Simulation summary

r2SCAN run on KSrPt2P2 (No. 187) finished: cell volume V = 137.7 Å³, number of formula units Z = 1